Crystal; Symmetry; System; Method; Thermopower at 300 K for a doping level of 1e+18 cm⁻³ [μV/K]; Thermopower at 300 K for a doping level of 1e+19 cm⁻³ [μV/K]; Thermopower at 300 K for a doping level of 1e+20 cm⁻³ [μV/K]; Thermopower at 300 K for a doping level of 1e+21 cm⁻³ [μV/K]
Ba2TeSe2; I4/mmm; electrons; HSE06+SOC; -491; -296; -124; -35
CaSc2O4; Cmcm; electrons; r2SCAN+SOC; -493; -297; -123; -33
SrWO4; P4/nbm; electrons; r2SCAN+SOC; -542; -345; -161; -50
SiAsTe3; R-3, no. 148; negative charge carriers (e⁻); HSE06+SOC; -285; -158; -98; -36